Calculated properties

At the DFT-r2SCAN level, TeSe2 (C2) shows a net magnetization of 0.00 μ_B/atom.

At the DFT-r2SCAN level, NiSbTe (#156) shows a net magnetization of 0.00 μ_B/atom.

At the r2SCAN+U+rVV10 level, MnPO4·6H2O (#9) (remark: the magnetic order is undecided) shows a net magnetization of 0.17 μ_B/atom.

At the r2SCAN+rVV10 level, CsInSiS4 (I222) shows a net magnetization of 0.00 μ_B/atom.

According to DFT-r2SCAN, V2B2C (R-3m) has a net magnetization of 0.00 μ_B/atom.

At the DFT-HSE06 level, KHAs2O6 (#5) shows a net magnetization of 0.00 μ_B/atom.

At the DFT-PBE level, NaFeZr2F11 (C2/m) shows a net magnetization of 0.00 μ_B/atom.

At the DFT-r2SCAN level, AgF (Cmcm) shows a net magnetization of 0.00 μ_B/atom.

At the r2SCAN+rVV10 level, TlBe2F5 (#146) shows a net magnetization of 0.00 μ_B/atom.

At the r2SCAN+rVV10 level, Rb2LiLaCl6 (#14) shows a net magnetization of 0.00 μ_B/atom.

According to DFT-r2SCAN, TiV4SiSb2 (#140) has a net magnetization of 0.00 μ_B/atom.

According to DFT-r2SCAN, NaN3 (#166) has a net magnetization of 0.00 μ_B/atom.